Calculated properties

crystal; symmetry; method; result
Zr2AsF2; P-3m1; r2SCAN+rVV10; unit cell volume (5 atoms) 79.60 Å³
I3 In1 Tl2; Cmmm, orthorhombic; PBEsol; "unit cell volume (Z = 2) 419.2 Å³; volume per atom 34.94 Å³"
rock-salt SrTe; Fm-3m; PBE; unit cell volume (Z = 4) 303.2 Å³
Cs2AuAsI6; Fm-3m; PBEsol; "unit cell volume (Z = 4) 1530 Å³; volume per atom 38.24 Å³"
LaPt2Al4; Pnma; r2SCAN; "unit cell volume 524.7 Å³; number of formula units Z 4; volume per atom 18.74 Å³"
Li3 Mn2 O5; P-1, triclinic; r2SCAN+U; "unit cell volume (20 atoms) 173.2 Å³; volume per atom 8.660 Å³"
Nb1 S2 Te2 W1; P-6m2, hexagonal; r2SCAN+rVV10; unit cell volume (Z = 1) 132.1 Å³
Cu4 Sc1 Sn1; F-43m, cubic; PBEsol; "unit cell volume 343.7 Å³; number of formula units Z 4; volume per atom 14.32 Å³"
Ga1 Hf2 Nb2; I4/mmm, tetragonal; PBEsol; unit cell volume (10 atoms) 183.6 Å³
Cs1 S6 Ta2 W1; P6_3/mcm, hexagonal; r2SCAN; "unit cell volume 510.8 Å³; number of atoms in the cell 20; volume per atom 25.54 Å³"
Bi1 I1 Pt1; P4/nmm, tetragonal; r2SCAN+rVV10; unit cell volume (6 atoms) 169.6 Å³
Cs3VO4; Imm2; r2SCAN+rVV10; "unit cell volume 369.0 Å³; number of atoms in the cell 16"
O4 Sc7 Y1; R3m, rhombohedral; PBEsol; "unit cell volume (hexagonal axes) 564.5 Å³; number of atoms in the cell 36"
N2 Nb1 Ti1; P4/mmm, tetragonal; PBEsol; "unit cell volume 39.74 Å³; number of formula units Z 1"
Al1 As1 P2 Sb2; I-4m2, tetragonal; PBEsol; "unit cell volume 308.3 Å³; number of formula units Z 2; volume per atom 25.69 Å³"
zinc-blende InAs; F-43m; PBEsol; "unit cell volume 226.2 Å³; number of formula units Z 4"
LaOs2Cu2C; P4/mmm; HSE06; "unit cell volume 92.54 Å³; number of atoms in the cell 6; volume per atom 15.42 Å³"
GST-124 (GeSb2Te4); I-4m2, tetragonal; MACE-MPA-0 (machine-learned potential); "unit cell volume 449.2 Å³; number of formula units Z 2"
As1 Pd1 Zn1; F-43m, cubic; r2SCAN; unit cell volume (12 atoms) 208.9 Å³
Au1 Cu6 In1 S4; R-3, rhombohedral; PBEsol; unit cell volume (hexagonal axes, Z = 3) 576.7 Å³
Ba1 Cu1 Sn1 Zn1; R3m, rhombohedral; HSE06; unit cell volume (hexagonal axes, 12 atoms) 316.7 Å³
Cd1 Cl1 I1; P2_1/m, monoclinic; PET-OMAD-S+D3(BJ) (machine-learned potential); unit cell volume (Z = 2) 171.9 Å³
tetragonal lanthanum carbide; I4/mmm, tetragonal; PET-OMat (a learned potential that was trained on PBE), at its own relaxed structure and not DFT's; "unit cell volume (Z = 2) 102.6 Å³; volume per atom 17.10 Å³"
Fr1 P5; Pmc2_1, orthorhombic; r2SCAN+rVV10; unit cell volume (24 atoms) 658.8 Å³
Al1 Mo1 Ti1 W1; P4mm, tetragonal; PET-OMat-S (machine-learned potential); unit cell volume (Z = 1) 63.58 Å³
Ag8 Al1; I4/mmm, tetragonal; r2SCAN; unit cell volume (Z = 2) 306.2 Å³
MgHg3Te4; R3m; r2SCAN; unit cell volume (hexagonal axes, 24 atoms) 841.5 Å³
Ca1 Pt1 Zn2; Pnma, orthorhombic; r2SCAN; "unit cell volume (16 atoms) 304.3 Å³; volume per atom 19.02 Å³"
Cu6 Mg1 Sc5; Immm, orthorhombic; r2SCAN; "unit cell volume 401.5 Å³; number of formula units Z 2; volume per atom 16.73 Å³"
C2 W1 Zr1; R-3m, rhombohedral; PET-MAD-S 1.6 (machine-learned potential); unit cell volume (hexagonal axes, 12 atoms) 138.2 Å³
Co3 Ir1 Pt1; R3m, rhombohedral; r2SCAN; "unit cell volume (hexagonal axes) 191.4 Å³; number of formula units Z 3; volume per atom 12.76 Å³"
Cd2TeS; P-4m2; RPBE; "unit cell volume 129.4 Å³; number of formula units Z 1"